Formula & Symmetry & Functional & Calculated electronic band gap [eV] \\
\hline
In$_{3}$Pd$_{5}$ & Pbam & DFT-r2SCAN & 0.00 \\